DFT results

IrK3Cl6 (space group P21/c) was studied in r²SCAN+rVV10, where its electron m* at 3° relative to the c axis equals 1.5 m₀, its m_e* along b equals 1.9 m₀ and its electron effective mass m* along a direction tilted 3° from the reciprocal axis a* equals 4.7 m₀.

Within r²SCAN+rVV10, C16H10AgClN2O4 (space group Pc) is found to have an effective electron mass in the c direction of 1.3 m₀, a m_e* along b of 5.5 m₀ and an electron effective mass perpendicular to the bc plane of 12 m₀.

Tl2Li3I5 (space group C2/m) was studied in r²SCAN+rVV10, where its m_e* along [10−1] equals 0.42 m₀, its m_e* along b equals 0.68 m₀ and its effective mass m_n* for electrons 22° away from [101] equals 0.74 m₀.

CuCaAsO4 (space group Imma) was studied in DFT-r2SCAN, where its effective electron mass in the c direction equals 0.51 m₀, its a-axis electron effective mass equals 0.79 m₀ and its m_e* along b equals 1.3 m₀.

Mn2Ag14Te9 (space group P-1) was studied in r²SCAN+rVV10, where its electron effective mass at 30° from the normal to the ac plane equals 0.058 m₀, its m_e* (16° from [100]) equals 0.095 m₀ and its effective mass m_n* for electrons 7° away from [111] equals 0.11 m₀.

AlSeI (space group Pca21) was studied in r²SCAN+rVV10, where its effective electron mass in the c direction equals 0.43 m₀, its a-axis electron effective mass equals 2.5 m₀ and its m_e* along b equals 3.3 m₀.

Within DFT-r2SCAN, PdLi2NaF8 (space group P2/m) is found to have an electron effective mass m* along a direction tilted 21° from the reciprocal axis a* of 4.1 m₀ and an electron m* at 21° relative to the c axis of 22 m₀.

DyBaLiTe3 (space group Cmcm) was studied in r²SCAN+rVV10, where its a-axis electron effective mass equals 0.26 m₀, its m_e* along b equals 0.55 m₀ and its effective electron mass in the c direction equals 0.74 m₀.

Mo10Na6O33 (space group P-1) was studied in DFT-r2SCAN, where its a-axis electron effective mass equals 1.2 m₀ and its electron effective mass at 4° from the normal to the ac plane equals 26 m₀.

Bi3Sr2BaNa3 (space group Amm2) was studied in r²SCAN+rVV10, where its a-axis electron effective mass equals 0.10 m₀, its m_e* along b equals 0.11 m₀ and its effective electron mass in the c direction equals 0.11 m₀.

Within r²SCAN+U, Na2HgNiF7 (space group Imma) is found to have a m_e* along b of 2.6 m₀ and an effective electron mass in the c direction of 6.5 m₀.

yttrium scandate (YScO3) (space group Pnma) was studied in DFT-r2SCAN, where its m_e* along b equals 1.8 m₀, its a-axis electron effective mass equals 3.5 m₀ and its effective electron mass in the c direction equals 5.0 m₀.

Within DFT-r2SCAN, strontium magnesium molybdate (Sr2MgMoO6) (space group P21/c) is found to have a m_e* along b of 1.1 m₀, a m_e* (2° from [100]) of 1.2 m₀ and an electron effective mass m_e* at 2° from the (001) normal of 1.7 m₀.

Within r²SCAN+rVV10, Tl3SBr (space group C2/m) is found to have a m_e* along b of 0.41 m₀, an out-of-plane (⊥ ab) electron effective mass m* of 0.50 m₀ and an a-axis electron effective mass of 1.1 m₀.

Within r²SCAN+rVV10, CaSr2P2 (space group Cmc21) is found to have an a-axis electron effective mass of 0.26 m₀, an effective electron mass in the c direction of 0.75 m₀ and a m_e* along b of 0.82 m₀.

CrGeRuO6 (space group P42nm) was studied in r²SCAN+U, where its ab-plane effective electron mass equals 3.0 m₀ and its effective electron mass in the c direction equals 3.9 m₀.

Within r²SCAN+rVV10, C16H22N2O5 (space group P1) is found to have a m_e* at 9° from b of 2.4 m₀ and a m_e* (10° from [100]) of 5.3 m₀.

Within r²SCAN+U, Fr3WF8 (space group I-42m) is found to have an ab-plane effective electron mass of 3.7 m₀ and an effective electron mass in the c direction of 2.9 m₀.

Within r²SCAN+rVV10, Rb3HIBr (space group C2/m) is found to have a m_e* along b of 0.43 m₀, an effective electron mass in the c direction of 0.47 m₀ and an electron effective mass perpendicular to the bc plane of 16 m₀.

Within DFT-r2SCAN, Al2Se3 (space group Pnma) is found to have an a-axis electron effective mass of 0.48 m₀, a m_e* along b of 0.77 m₀ and an effective electron mass in the c direction of 1.6 m₀.

Within r²SCAN+U, Ni2Tl2KF7 (space group I4/mmm) is found to have an ab-plane effective electron mass of 0.62 m₀ and an effective electron mass in the c direction of 15 m₀.

K4(H2P2O7)2·H2O (space group C2/c) was studied in DFT-r2SCAN, where its electron effective mass m* along a direction tilted 15° from the reciprocal axis a* equals 0.52 m₀, its electron m* at 15° relative to the c axis equals 0.55 m₀ and its m_e* along b equals 0.56 m₀.

Within r²SCAN+U, MnLiNaO3 (space group C2/m) is found to have an effective mass m_n* for electrons 10° away from [10−1] of 1.4 m₀, a m_e* along b of 4.4 m₀ and an effective mass m_n* for electrons 13° away from [101] of 6.6 m₀.

MnY3Na3S8 (space group R-3m) was studied in DFT-r2SCAN, where its ab-plane effective electron mass equals 0.98 m₀ and its effective electron mass in the c direction equals 1.7 m₀.

Sr3Cu3P4O16 (space group C2/c) was studied in DFT-r2SCAN, where its m_e* along b equals 9.5 m₀.

Within DFT-r2SCAN, ErZn3P3 (space group P63/mmc) is found to have an ab-plane effective electron mass of 0.34 m₀ and an effective electron mass in the c direction of 3.8 m₀.

Within r²SCAN+U, CoK2Cl2F4 (space group C2/m) is found to have an electron effective mass m* along a direction tilted 10° from the reciprocal axis a* of 2.0 m₀, a m_e* along b of 8.7 m₀ and an electron m* at 10° relative to the c axis of 11 m₀.

Within DFT-r2SCAN, AlAg2CaF8 (space group P2/m) is found to have a m_e* along b of 14 m₀ and an effective mass m_n* for electrons 11° away from [101] of 39 m₀.

Within DFT-r2SCAN, HgCuSrF6 (space group C2) is found to have a m_e* (2° from [100]) of 24 m₀ and a m_e* along b of 41 m₀.

NbNa3F8 (space group C2/c) was studied in DFT-r2SCAN, where its electron effective mass m* along a direction tilted 12° from the reciprocal axis a* equals 14 m₀, its m_e* along b equals 14 m₀ and its electron m* at 12° relative to the c axis equals 38 m₀.

Within r²SCAN+U, Cr3TiP6O24 (space group P1) is found to have an effective mass m_n* for electrons 15° away from [1−10] of 4.0 m₀, an effective mass m_n* for electrons 5° away from [11−1] of 5.6 m₀ and an effective mass m_n* for electrons 10° away from [111] of 6.9 m₀.

AcRhTeO6 (space group P312) was studied in DFT-r2SCAN, where its ab-plane effective electron mass equals 1.6 m₀ and its effective electron mass in the c direction equals 3.9 m₀.